Calculated properties

crystal, space group, method, result
GePd8, I4/mmm, r2SCAN meta-GGA, plasma frequency 4.99 eV; rms Fermi velocity 3.35 ×10⁵ m/s; resistivity times mean free path 8.04 ×10⁻¹⁶ Ω m²; lowest plasma frequency 4.77 eV; highest plasma frequency 5.39 eV; resistivity times mean free path along best axis 7.03 ×10⁻¹⁶ Ω m²
N6Ta3Zr, P2_1/m, r2SCAN meta-GGA, plasma frequency 1.88 eV; rms Fermi velocity 2.98 ×10⁵ m/s; resistivity times mean free path 48.9 ×10⁻¹⁶ Ω m²; lowest plasma frequency 1.28 eV; highest plasma frequency 2.61 eV; resistivity times mean free path along best axis 25.4 ×10⁻¹⁶ Ω m²
Ga8Ir3La3, Immm, r2SCAN meta-GGA, plasma frequency 2.85 eV; rms Fermi velocity 3.28 ×10⁵ m/s; resistivity times mean free path 22.3 ×10⁻¹⁶ Ω m²; lowest plasma frequency 1.99 eV; highest plasma frequency 3.38 eV; resistivity times mean free path along best axis 17.6 ×10⁻¹⁶ Ω m²
Ga3La2Pt5, Ibam, r2SCAN meta-GGA, plasma frequency 2.71 eV; rms Fermi velocity 3.26 ×10⁵ m/s; resistivity times mean free path 23.9 ×10⁻¹⁶ Ω m²; lowest plasma frequency 2.47 eV; highest plasma frequency 2.88 eV; resistivity times mean free path along best axis 20.6 ×10⁻¹⁶ Ω m²
AgInZr2, I4/mmm, r2SCAN meta-GGA, plasma frequency 4.59 eV; rms Fermi velocity 5.21 ×10⁵ m/s; resistivity times mean free path 13.0 ×10⁻¹⁶ Ω m²; lowest plasma frequency 3.14 eV; highest plasma frequency 5.16 eV; resistivity times mean free path along best axis 10.5 ×10⁻¹⁶ Ω m²
PdGa8, I4/mmm, r2SCAN meta-GGA, plasma frequency 9.03 eV; rms Fermi velocity 12.1 ×10⁵ m/s; resistivity times mean free path 7.79 ×10⁻¹⁶ Ω m²; lowest plasma frequency 8.63 eV; highest plasma frequency 9.78 eV; resistivity times mean free path along best axis 6.63 ×10⁻¹⁶ Ω m²
GeHf4Ni, I422, r2SCAN meta-GGA, plasma frequency 3.10 eV; rms Fermi velocity 2.32 ×10⁵ m/s; resistivity times mean free path 13.6 ×10⁻¹⁶ Ω m²; lowest plasma frequency 2.60 eV; highest plasma frequency 3.91 eV; resistivity times mean free path along best axis 10.4 ×10⁻¹⁶ Ω m²
Ni3Ti-type HfPd3, -, r2SCAN meta-GGA, plasma frequency 2.94 eV; rms Fermi velocity 5.85 ×10⁵ m/s; resistivity times mean free path 36.7 ×10⁻¹⁶ Ω m²; lowest plasma frequency 2.74 eV; highest plasma frequency 3.31 eV; resistivity times mean free path along best axis 26.7 ×10⁻¹⁶ Ω m²
NbO3Sr, Imma, r2SCAN meta-GGA, plasma frequency 4.76 eV; rms Fermi velocity 6.81 ×10⁵ m/s; resistivity times mean free path 14.7 ×10⁻¹⁶ Ω m²; lowest plasma frequency 4.72 eV; highest plasma frequency 4.81 eV; resistivity times mean free path along best axis 14.5 ×10⁻¹⁶ Ω m²
Mg2AuGa2, C2/m, r2SCAN meta-GGA, plasma frequency 5.92 eV; rms Fermi velocity 9.40 ×10⁵ m/s; resistivity times mean free path 14.2 ×10⁻¹⁶ Ω m²; lowest plasma frequency 4.77 eV; highest plasma frequency 7.32 eV; resistivity times mean free path along best axis 10.1 ×10⁻¹⁶ Ω m²
Y2Ir3CuP4, P-4m2, r2SCAN meta-GGA, plasma frequency 4.11 eV; rms Fermi velocity 5.21 ×10⁵ m/s; resistivity times mean free path 16.6 ×10⁻¹⁶ Ω m²; lowest plasma frequency 2.59 eV; highest plasma frequency 4.69 eV; resistivity times mean free path along best axis 12.6 ×10⁻¹⁶ Ω m²
PbSe, Pm-3m, r2SCAN+rVV10, plasma frequency 2.86 eV; rms Fermi velocity 5.02 ×10⁵ m/s; resistivity times mean free path 33.4 ×10⁻¹⁶ Ω m²
Pd15CuBi4, P4/mmm, r2SCAN meta-GGA, plasma frequency 2.28 eV; rms Fermi velocity 3.36 ×10⁵ m/s; resistivity times mean free path 36.4 ×10⁻¹⁶ Ω m²; lowest plasma frequency 1.73 eV; highest plasma frequency 2.51 eV; resistivity times mean free path along best axis 30.2 ×10⁻¹⁶ Ω m²
HgIr2O6Pd, Cmmm, r2SCAN meta-GGA, plasma frequency 2.23 eV; rms Fermi velocity 2.16 ×10⁵ m/s; resistivity times mean free path 23.8 ×10⁻¹⁶ Ω m²; lowest plasma frequency 1.67 eV; highest plasma frequency 2.74 eV; resistivity times mean free path along best axis 17.9 ×10⁻¹⁶ Ω m²
CCo2La8, C2/m, r2SCAN meta-GGA, plasma frequency 1.90 eV; rms Fermi velocity 2.28 ×10⁵ m/s; resistivity times mean free path 33.3 ×10⁻¹⁶ Ω m²; lowest plasma frequency 1.51 eV; highest plasma frequency 2.27 eV; resistivity times mean free path along best axis 25.3 ×10⁻¹⁶ Ω m²
C2SbSeTi4, P-6m2, r2SCAN meta-GGA, plasma frequency 3.85 eV; rms Fermi velocity 4.27 ×10⁵ m/s; resistivity times mean free path 15.6 ×10⁻¹⁶ Ω m²; lowest plasma frequency 2.73 eV; highest plasma frequency 4.30 eV; resistivity times mean free path along best axis 12.3 ×10⁻¹⁶ Ω m²